DFT results

According to MS1, Pt₂TiZrSi₂ [P-4m2, tetragonal] has a cell volume of 106.8 Å³, a number of formula units Z of 1 and a volume per atom of 17.80 Å³. According to vdW-DF-cx, H2AlCoO4 [Cm] has a conventional cell volume (Z = 2) of 124.9 Å³. At the SevenNet-0 (machine-learned potential) level, Cs2SnGeCl6 [Pm] shows a volume of the unit cell (10 atoms) of 385.3 Å³. At the DFT (r2SCAN) level, niobium oxyphosphate [C2/m, monoclinic] shows a cell volume V of 372.4 Å³ and a number of formula units Z of 4.